When Ge2OF4 in Cc, #9 is calculated with r²SCAN with spin–orbit coupling, the r²SCAN energy gap with spin-orbit interaction is 4.34 eV.
When SrBaNCl in R-3m, #166 is calculated with r²SCAN with spin–orbit coupling, the r²SCAN energy gap with spin-orbit interaction is 1.66 eV.
When Hg2Na2CsF7 in I4/mmm, #139 is calculated with r²SCAN with spin–orbit coupling, the r²SCAN energy gap with spin-orbit interaction is 1.47 eV.
We ran r²SCAN with spin–orbit coupling on CsV3O12Se2 in P63, #173 and found that its r²SCAN energy gap with spin-orbit interaction is 2.80 eV.
We ran r²SCAN with spin–orbit coupling on Sc4Rb2O7 in P-31m, #162 and found that its r²SCAN energy gap with spin-orbit interaction is 4.83 eV.
When MgCaCs2Sb2 in P-4m2, #115 is calculated with r²SCAN with spin–orbit coupling, the r²SCAN energy gap with spin-orbit interaction is 1.46 eV.
When NaSb2F7·H2O in P21/c, #14 is calculated with r²SCAN with spin–orbit coupling, the r²SCAN energy gap with spin-orbit interaction is 5.02 eV.
We ran r²SCAN with spin–orbit coupling on C6H2O2Br4 in P21/c, #14 and found that its r²SCAN energy gap with spin-orbit interaction is 2.82 eV.
When KMgP3O9 in R3 is calculated with r²SCAN with spin–orbit coupling, the r²SCAN energy gap with spin-orbit interaction is 6.40 eV.
When BaSrNI in R-3m is calculated with r²SCAN with spin–orbit coupling, the r²SCAN energy gap with spin-orbit interaction is 1.74 eV.
We ran r²SCAN with spin–orbit coupling on CaC2 in C2/m and found that its r²SCAN energy gap with spin-orbit interaction is 1.73 eV.
We ran r²SCAN with spin–orbit coupling on C9H11NO3S in P21/m and found that its r²SCAN energy gap with spin-orbit interaction is 2.92 eV.
When InKO in C2/m, #12 is calculated with r²SCAN with spin–orbit coupling, the r²SCAN energy gap with spin-orbit interaction is 0.67 eV.
When Na3Li3Al2F12 in Ia-3d is calculated with r²SCAN with spin–orbit coupling, the r²SCAN energy gap with spin-orbit interaction is 8.30 eV.
When ordered Hf0.5Zr0.5Se2 in C2/m, #12 is calculated with r²SCAN with spin–orbit coupling, the r²SCAN energy gap with spin-orbit interaction is 0.45 eV.
When OsSi2 in Cmce is calculated with r²SCAN with spin–orbit coupling, the r²SCAN energy gap with spin-orbit interaction is 1.08 eV. As measured, it has a band gap of 1.4 eV (approximate, from intrinsic conduction, high-temperature resistivity).